Simulation summary

| Crystal | Symmetry | Method | Result |
|---|---|---|---|
| KBiSO4Cl2 | P212121 | r2SCAN | mean Bader effective charge QB of K 0.90 e; mean Bader effective charge QB of Bi 1.95 e; mean Bader effective charge QB of S 4.05 e; mean Bader effective charge QB of Cl -0.63 e; mean Bader effective charge QB of O -1.41 e |
| BaCu2Sb2 | C2/m | r2SCAN | mean Bader effective charge QB of Ba 1.28 e; mean Bader effective charge QB of Cu -0.09 e; mean Bader effective charge QB of Sb -0.55 e |
| Pt2NiMg | P4/mmm | r2SCAN | mean Bader effective charge QB of Mg 1.63 e; mean Bader effective charge QB of Ni 0.36 e; mean Bader effective charge QB of Pt -1.00 e |
| GaK2Sb2 | Pnma | r2SCAN+rVV10 | mean Bader effective charge QB of K 0.77 e; mean Bader effective charge QB of Ga 0.07 e; mean Bader effective charge QB of Sb -0.81 e |
| RbMnNpS4 | P21/m | r2SCAN+rVV10 | mean Bader effective charge QB of Rb 0.83 e; mean Bader effective charge QB of Mn 1.17 e; mean Bader effective charge QB of Np 1.97 e; mean Bader effective charge QB of S -0.99 e |
| Ti4GeC3 MAX phase | - | r2SCAN | mean Bader effective charge QB of Ti 1.67 e; mean Bader effective charge QB of Ge -1.00 e; mean Bader effective charge QB of C -1.89 e |
| PtC8H12S4 | P-1 | r2SCAN+rVV10 | mean Bader effective charge QB of Pt 0.26 e; mean Bader effective charge QB of C -0.11 e; mean Bader effective charge QB of H 0.05 e; mean Bader effective charge QB of S 0.02 e |
| SrIn2Sn2 | P-3m1 | r2SCAN | mean Bader effective charge QB of Sr 1.39 e; mean Bader effective charge QB of In 0.17 e; mean Bader effective charge QB of Sn -0.87 e |
| Sn2AgSr2 | C2/m | r2SCAN | mean Bader effective charge QB of Sr 1.36 e; mean Bader effective charge QB of Ag -0.66 e; mean Bader effective charge QB of Sn -1.03 e |
| Ba8RhPtAg2 | P2/m | r2SCAN | mean Bader effective charge QB of Ba 0.88 e; mean Bader effective charge QB of Rh -2.02 e; mean Bader effective charge QB of Pt -1.94 e; mean Bader effective charge QB of Ag -1.55 e |
| ScCuSrSe3 | Pnma | r2SCAN | mean Bader effective charge QB of Sr 1.52 e; mean Bader effective charge QB of Cu 0.30 e; mean Bader effective charge QB of Sc 1.80 e; mean Bader effective charge QB of Se -1.21 e |
| starkeyite (MgSO4·4H2O) | - | r2SCAN+rVV10 | mean Bader effective charge QB of Mg 1.78 e; mean Bader effective charge QB of H 0.64 e; mean Bader effective charge QB of S 4.08 e; mean Bader effective charge QB of O -1.37 e |
| Hg2Sr | P6/mmm | r2SCAN | mean Bader effective charge QB of Sr 1.42 e; mean Bader effective charge QB of Hg -0.71 e |
| Sn4Ca3Sr2 | P21/c | r2SCAN | mean Bader effective charge QB of Sr 1.36 e; mean Bader effective charge QB of Ca 1.35 e; mean Bader effective charge QB of Sn -1.69 e |
| Zn2Rh3Np | P-3m1 | r2SCAN | mean Bader effective charge QB of Np 1.27 e; mean Bader effective charge QB of Rh -0.64 e; mean Bader effective charge QB of Zn 0.33 e |
| MnRb2Cl2F4 | I4/mmm | r2SCAN+U | mean Bader effective charge QB of Rb 0.91 e; mean Bader effective charge QB of Mn 2.06 e; mean Bader effective charge QB of Cl -0.55 e; mean Bader effective charge QB of F -0.69 e |